Calculated properties

## monoclinic InAu4 in C2/m, No. 12
r²SCAN results
unscreened free-electron (Drude) plasma energy: 8.31 eV
smallest eigenvalue of the unscreened plasma frequency tensor: 8.24 eV
−ε_1/ε_2 at 633 nm: 1.4
solar absorptance of an opaque sample: 21 %
luminous transmittance of a 10 nm thick film: 34 %
hyperbolic window width: 0.00 eV

## orthorhombic IrCo3 in Imm2, No. 44
r²SCAN results
unscreened free-electron (Drude) plasma energy: 5.25 eV
−ε_1/ε_2 at 633 nm: 0.25
solar absorptance of an opaque sample: 32 %
luminous transmittance of a 10 nm thick film: 11 %
mean imaginary dielectric constant ε₂ due to interband transitions at wavelengths of 800 to 2500 nm: 47

## monoclinic Sn3RhLa in P2/m, No. 10
r²SCAN results
unscreened free-electron (Drude) plasma energy: 3.67 eV
smallest eigenvalue of the unscreened plasma frequency tensor: 2.70 eV
first (lowest) plasmon energy: 12.91 eV
solar absorptance of an opaque sample: 50 %
luminous transmittance of a 10 nm thick film: 29 %
hyperbolic window width: 0.00 eV

## cubic Y3LaSe4 in Pm-3m, No. 221
r2SCAN+rVV10 results
unscreened free-electron (Drude) plasma energy: 6.01 eV
first (lowest) plasmon energy: 2.73 eV
photon-energy span of the clear window above the plasmon: 0.00 eV
−ε_1/ε_2 at 633 nm: 1.7
solar absorptance of an opaque sample: 33 %
luminous transmittance of a 10 nm thick film: 75 %

## Zr4AuAlN2 in P-6m2
r²SCAN results
unscreened free-electron (Drude) plasma energy: 3.47 eV
smallest eigenvalue of the unscreened plasma frequency tensor: 2.14 eV
first (lowest) plasmon energy: 15.04 eV
solar absorptance of an opaque sample: 44 %
luminous transmittance of a 10 nm thick film: 25 %
hyperbolic window width: 0.00 eV

## CrFe2Ni in I4/mmm
r²SCAN results
unscreened free-electron (Drude) plasma energy: 5.02 eV
first (lowest) plasmon energy: 12.51 eV
solar absorptance of an opaque sample: 40 %
luminous transmittance of a 10 nm thick film: 14 %
hyperbolic window width: 0.00 eV
mean imaginary dielectric constant ε₂ due to interband transitions at wavelengths of 800 to 2500 nm: 22

## orthorhombic W3Ta4Ti in Pmmm, No. 47
r²SCAN results
unscreened free-electron (Drude) plasma energy: 5.83 eV
smallest eigenvalue of the unscreened plasma frequency tensor: 4.73 eV
first (lowest) plasmon energy: 14.76 eV
−ε_1/ε_2 at 633 nm: 0.15
solar absorptance of an opaque sample: 36 %
luminous transmittance of a 10 nm thick film: 28 %

## tetragonal Al4Ga4Mg5 in I4/m, No. 87
r²SCAN results
unscreened free-electron (Drude) plasma energy: 5.58 eV
smallest eigenvalue of the unscreened plasma frequency tensor: 5.03 eV
first (lowest) plasmon energy: 13.69 eV
−ε_1/ε_2 at 633 nm: 0.35
solar absorptance of an opaque sample: 26 %
luminous transmittance of a 10 nm thick film: 9 %

## orthorhombic Rh3BaGe2 in Imma, No. 74
r²SCAN results
unscreened free-electron (Drude) plasma energy: 3.84 eV
smallest eigenvalue of the unscreened plasma frequency tensor: 2.46 eV
first (lowest) plasmon energy: 11.86 eV
solar absorptance of an opaque sample: 46 %
luminous transmittance of a 10 nm thick film: 26 %
hyperbolic window width: 0.00 eV

## monoclinic MnTa5 in C2/m, No. 12
r²SCAN results
unscreened free-electron (Drude) plasma energy: 5.87 eV
smallest eigenvalue of the unscreened plasma frequency tensor: 4.54 eV
first (lowest) plasmon energy: 22.19 eV
solar absorptance of an opaque sample: 37 %
luminous transmittance of a 10 nm thick film: 18 %
hyperbolic window width: 0.00 eV

## ZrPt7Si2 in I4/mmm
r²SCAN results
unscreened free-electron (Drude) plasma energy: 4.44 eV
smallest eigenvalue of the unscreened plasma frequency tensor: 3.83 eV
first (lowest) plasmon energy: 17.39 eV
solar absorptance of an opaque sample: 44 %
luminous transmittance of a 10 nm thick film: 13 %
hyperbolic window width: 0.00 eV

## cubic InHf3B in Pm-3m, No. 221
r²SCAN results
unscreened free-electron (Drude) plasma energy: 3.67 eV
first (lowest) plasmon energy: 0.77 eV
photon-energy span of the clear window above the plasmon: 0.08 eV
solar absorptance of an opaque sample: 53 %
luminous transmittance of a 10 nm thick film: 23 %
mean imaginary dielectric constant ε₂ due to interband transitions at wavelengths of 800 to 2500 nm: 4.1

## tetragonal PdIrNb2 in P4/mmm, No. 123
r²SCAN results
unscreened free-electron (Drude) plasma energy: 6.88 eV
smallest eigenvalue of the unscreened plasma frequency tensor: 6.82 eV
first (lowest) plasmon energy: 12.25 eV
−ε_1/ε_2 at 633 nm: 0.10
solar absorptance of an opaque sample: 34 %
luminous transmittance of a 10 nm thick film: 13 %

## monoclinic Ti5C4O in C2/m, No. 12
r²SCAN results
unscreened free-electron (Drude) plasma energy: 4.64 eV
smallest eigenvalue of the unscreened plasma frequency tensor: 4.25 eV
first (lowest) plasmon energy: 12.07 eV
solar absorptance of an opaque sample: 52 %
luminous transmittance of a 10 nm thick film: 35 %
hyperbolic window width: 0.00 eV

## CaScAu4Al2 in R-3m
r²SCAN results
unscreened free-electron (Drude) plasma energy: 5.72 eV
smallest eigenvalue of the unscreened plasma frequency tensor: 4.79 eV
first (lowest) plasmon energy: 12.32 eV
−ε_1/ε_2 at 633 nm: 0.83
solar absorptance of an opaque sample: 31 %
luminous transmittance of a 10 nm thick film: 37 %

## monoclinic Sc6SiP2S3 in C2/m, No. 12
r²SCAN results
unscreened free-electron (Drude) plasma energy: 4.33 eV
smallest eigenvalue of the unscreened plasma frequency tensor: 4.13 eV
first (lowest) plasmon energy: 18.27 eV
solar absorptance of an opaque sample: 58 %
luminous transmittance of a 10 nm thick film: 43 %
hyperbolic window width: 0.00 eV

## Mg2IrSi2 in C2/m
r²SCAN results
unscreened free-electron (Drude) plasma energy: 4.11 eV
smallest eigenvalue of the unscreened plasma frequency tensor: 3.23 eV
first (lowest) plasmon energy: 17.95 eV
solar absorptance of an opaque sample: 48 %
luminous transmittance of a 10 nm thick film: 29 %
hyperbolic window width: 0.00 eV

## Sc2Ni3Si5 in Cmc21
r²SCAN results
unscreened free-electron (Drude) plasma energy: 1.98 eV
smallest eigenvalue of the unscreened plasma frequency tensor: 0.85 eV
first (lowest) plasmon energy: 18.55 eV
solar absorptance of an opaque sample: 46 %
luminous transmittance of a 10 nm thick film: 17 %
hyperbolic window width: 0.00 eV

## cubic GaCoGe in F-43m, No. 216
r²SCAN results
unscreened free-electron (Drude) plasma energy: 6.74 eV
first (lowest) plasmon energy: 17.43 eV
−ε_1/ε_2 at 633 nm: 0.19
solar absorptance of an opaque sample: 38 %
luminous transmittance of a 10 nm thick film: 30 %
mean imaginary dielectric constant ε₂ due to interband transitions at wavelengths of 800 to 2500 nm: 18

## monoclinic Sn2Ni2Ba in C2/m, No. 12
r²SCAN results
unscreened free-electron (Drude) plasma energy: 3.91 eV
smallest eigenvalue of the unscreened plasma frequency tensor: 3.39 eV
first (lowest) plasmon energy: 11.27 eV
−ε_1/ε_2 at 633 nm: 0.36
solar absorptance of an opaque sample: 46 %
luminous transmittance of a 10 nm thick film: 44 %

## orthorhombic Ni3LiGe in Cmcm, No. 63
r²SCAN results
unscreened free-electron (Drude) plasma energy: 4.77 eV
smallest eigenvalue of the unscreened plasma frequency tensor: 4.14 eV
first (lowest) plasmon energy: 17.14 eV
−ε_1/ε_2 at 633 nm: 0.38
solar absorptance of an opaque sample: 36 %
luminous transmittance of a 10 nm thick film: 28 %

## La4Te3 in I-43d
r2SCAN+rVV10 results
unscreened free-electron (Drude) plasma energy: 1.18 eV
first (lowest) plasmon energy: 12.09 eV
−ε_1/ε_2 at 633 nm: 1.2
solar absorptance of an opaque sample: 43 %
luminous transmittance of a 10 nm thick film: 65 %
mean imaginary dielectric constant ε₂ due to interband transitions at wavelengths of 800 to 2500 nm: 50

## hexagonal Co3ScGe2 in P6/mmm, No. 191
r²SCAN results
unscreened free-electron (Drude) plasma energy: 3.10 eV
smallest eigenvalue of the unscreened plasma frequency tensor: 2.51 eV
first (lowest) plasmon energy: 18.16 eV
−ε_1/ε_2 at 633 nm: 0.15
solar absorptance of an opaque sample: 44 %
luminous transmittance of a 10 nm thick film: 26 %

## tetragonal RuSnSr4O8 in P4/mmm, No. 123
r²SCAN results
unscreened free-electron (Drude) plasma energy: 1.70 eV
smallest eigenvalue of the unscreened plasma frequency tensor: 0.02 eV
first (lowest) plasmon energy: 0.98 eV
onset of interband transitions: 2.24 eV
photon-energy span of the clear window above the plasmon: 1.26 eV
solar absorptance of an opaque sample: 83 %

## monoclinic Zn11IrLa in C2/m, No. 12
r²SCAN results
unscreened free-electron (Drude) plasma energy: 4.14 eV
smallest eigenvalue of the unscreened plasma frequency tensor: 3.29 eV
first (lowest) plasmon energy: 12.74 eV
−ε_1/ε_2 at 633 nm: 0.30
solar absorptance of an opaque sample: 34 %
luminous transmittance of a 10 nm thick film: 20 %

## tetragonal ZrHf4C4 in I4/m, No. 87
r²SCAN results
unscreened free-electron (Drude) plasma energy: 3.44 eV
smallest eigenvalue of the unscreened plasma frequency tensor: 3.33 eV
first (lowest) plasmon energy: 20.24 eV
solar absorptance of an opaque sample: 52 %
luminous transmittance of a 10 nm thick film: 28 %
hyperbolic window width: 0.00 eV

## rhombohedral Sc8PSe4S3 in R-3m, No. 166
r²SCAN results
unscreened free-electron (Drude) plasma energy: 3.59 eV
smallest eigenvalue of the unscreened plasma frequency tensor: 2.77 eV
first (lowest) plasmon energy: 18.85 eV
−ε_1/ε_2 at 633 nm: 0.69
solar absorptance of an opaque sample: 47 %
luminous transmittance of a 10 nm thick film: 67 %

## cubic AgFe4Ta in F-43m, No. 216
r²SCAN results
unscreened free-electron (Drude) plasma energy: 3.63 eV
first (lowest) plasmon energy: 8.66 eV
−ε_1/ε_2 at 633 nm: 0.01
solar absorptance of an opaque sample: 38 %
luminous transmittance of a 10 nm thick film: 20 %
mean imaginary dielectric constant ε₂ due to interband transitions at wavelengths of 800 to 2500 nm: 54

## orthorhombic Hf2ScN2 in Immm, No. 71
r²SCAN results
unscreened free-electron (Drude) plasma energy: 4.38 eV
smallest eigenvalue of the unscreened plasma frequency tensor: 3.62 eV
first (lowest) plasmon energy: 14.50 eV
solar absorptance of an opaque sample: 49 %
luminous transmittance of a 10 nm thick film: 36 %
hyperbolic window width: 0.00 eV

## tetragonal SnPd4Mg3 in I4/mmm, No. 139
r²SCAN results
unscreened free-electron (Drude) plasma energy: 6.92 eV
first (lowest) plasmon energy: 12.01 eV
−ε_1/ε_2 at 633 nm: 1.6
solar absorptance of an opaque sample: 28 %
luminous transmittance of a 10 nm thick film: 56 %
hyperbolic window width: 0.00 eV

## monoclinic AlAuLa4 in P21/m, No. 11
r²SCAN results
unscreened free-electron (Drude) plasma energy: 2.42 eV
smallest eigenvalue of the unscreened plasma frequency tensor: 2.31 eV
first (lowest) plasmon energy: 11.50 eV
−ε_1/ε_2 at 633 nm: 0.43
solar absorptance of an opaque sample: 35 %
luminous transmittance of a 10 nm thick film: 23 %

## antiperovskite SnFe3N
r²SCAN results
unscreened free-electron (Drude) plasma energy: 3.59 eV
first (lowest) plasmon energy: 15.99 eV
solar absorptance of an opaque sample: 43 %
luminous transmittance of a 10 nm thick film: 20 %
mean imaginary dielectric constant ε₂ due to interband transitions at wavelengths of 800 to 2500 nm: 32